{"compound": "amorphous 46Al₂O₃-23.4HfO₂-23.4ZrO₂-7.3SiO₂ (mol%)", "method": "r²SCAN+rVV10", "remark": "a learned potential made the glass", "amorphous limit of thermal conductivity (Cahill–Pohl) at room temperature [W m-1 K-1]": 1.2, "high-temperature limit of the Cahill-Pohl minimum thermal conductivity [W m-1 K-1]": 1.5, "longitudinal acoustic velocity [km/s]": 6.43, "transverse elastic wave velocity [km/s]": 3.44}
{"compound": "ZnO", "space_group": "P63mc", "method": "DFT-r2SCAN", "Frohlich constant for electrons": 0.700, "polaron binding energy for electrons [meV]": 49, "electron polaron mass [mₑ]": 0.21, "⟨ħω_LO⟩ [meV]": 69}
{"compound": "CsMgNpTe3", "space_group": "Cmcm", "method": "r²SCAN+rVV10", "site-projected magnetic moment of Np [Bohr magnetons]": 3.86}
{"compound": "Zr4Pd2N", "space_group": "Fd-3m", "method": "DFT-r2SCAN", "largest phonon frequency in the Brillouin zone [cm⁻¹]": 466, "mean vibrational frequency [cm⁻¹]": 188, "first-moment Debye temperature [K]": 360, "width of the largest phonon bandgap [cm⁻¹]": 156, "ZPVE [meV atom⁻¹]": 34.9, "c_v at 298 K [J/(g K)]": 0.271}
{"compound": "Li3ClF2", "space_group": "Immm", "method": "DFT-r2SCAN", "mean atoms-in-molecules (AIM) basin volume for Li [Å^3]": 3.1, "mean atoms-in-molecules (AIM) basin volume for Cl [Å^3]": 28.3, "mean atoms-in-molecules (AIM) basin volume for F [Å^3]": 14.6}
{"compound": "La2Ni4CuSi3", "space_group": "P-4m2", "system": "-1% biaxial strain in the (110) plane", "method": "SevenNet-0 (machine-learned potential)", "elastic strain energy [meV atom⁻¹]": 0.992, "⟨σ_∥⟩ (tension positive) [GPa]": -0.971}
{"compound": "Ba2Mg(BO3)2", "space_group": "R-3m", "system": "Al_{Mg}", "method": "r²SCAN with HSE06 band edges", "(+1/-1) CTL above the VBM [eV]": 4.96, "(+1/-1) CTL below the CBM [eV]": 1.65}
{"compound": "La6In5Ge", "space_group": "Cmmm", "method": "DFT-r2SCAN", "spectral extent of optical hyperbolicity [eV]": 0.00, "average interband ε₂ between 800 and 2500 nm": 36}